DFT results

formula, space group, system, theory, result, measured
CsMn(SCN)3, P21/c, "neutral S vacancy, site 4e at 0.48 0.62 0.84, S-rich", r²SCAN, E_form 1.1 eV, -
NaZnP, P4/nmm, -, r²SCAN, average volume of sodium atoms by Bader partitioning 9.7 Å^3; average volume of zinc atoms by Bader partitioning 13.5 Å^3; average volume of phosphorus atoms by Bader partitioning 32.6 Å^3, -
orthorhombic Sr4BiSe2, Cmcm, -, r²SCAN+rVV10, electric field gradient (EFG) V_zz at bismuth nuclei -34.7 ×10²¹ V/m²; EFG asymmetry parameter η at the Bi site 0.57; magnitude of the Bi quadrupole coupling constant 354 MHz; frequency of the uppermost Bi NQR line 57.3 MHz; electric field gradient (EFG) V_zz at selenium nuclei 2.31 ×10²¹ V/m²; EFG asymmetry parameter η at the Se site 0.15, -
hexagonal Tb3Mn3Ga2Si, P-62m, -, r²SCAN, averaged Tb self-IFC 109 N/m; averaged Mn self-IFC 78 N/m; averaged Ga self-IFC 100 N/m; averaged Si self-IFC 105 N/m, -
orthorhombic FrPa2F11, Ibam, -, r²SCAN, average volume per atom 24 Å3/atom, -
tetragonal BaNiAuGa2, P4/nmm, -, r²SCAN, Ba 5d partial density of states at the Fermi level per eV per Ba atom 0.41; Ni 3d partial density of states at the Fermi level per eV per Ni atom 0.57; Au 5d partial density of states at the Fermi level per eV per Au atom 0.12; Ga 4s partial density of states at the Fermi level per eV per Ga atom 0.063; Ga 4p partial density of states at the Fermi level per eV per Ga atom 0.58, -
tetragonal CeGd4N5, I4/m, -, r²SCAN, heat of formation -1.8 eV atom⁻¹, -
triclinic VO2, P1, -, r²SCAN+U, Curie temp. 167 K; magnetic transition temperature from mean-field theory (MFT) 268 K; Curie–Weiss θ 240 K; total magnon bandwidth W_mag 269 meV; spin wave stiffness D 189 meV Å²; exchange stiffness A 2.5 pJ/m, "VO2 (rutile, P42/mnm): Curie-Weiss temperature = -720 K (magnetic susceptibility)"
PdSi, Cmcm, -, r²SCAN-L, mean density of states in a window of roughly ±0.2 eV centred on E_F 0.299 states/eV per atom; mean magnitude of the group velocity on the Fermi surface 5.407 10⁵ m/s, -
Na3BO3, P21/c, -, r²SCAN, Pugh's ratio B/G 2.12; longitudinal elastic wave velocity (v_l) 6.06 km/s; shear sound velocity 3.26 km/s; average speed of sound 3.64 km/s; characteristic Debye temperature Θ 475 K; minimum lattice thermal conductivity κ_min 1.3 W m-1 K-1, -
monoclinic Bi2Sn4Se7, C2/m, electrons in the conduction band, HSE06+SOC, highest power factor normalised by the relaxation time at 300 K 20 ×10¹⁰ W/(m K² s); highest power factor normalised by the relaxation time at 600 K 24 ×10¹⁰ W/(m K² s); highest power factor normalised by the relaxation time at 900 K 23 ×10¹⁰ W/(m K² s), -
monoclinic ordered Zr0.25Ti0.75Se2, P2/m, -, r²SCAN+D3(BJ), average volume per atom 23 Å3/atom, -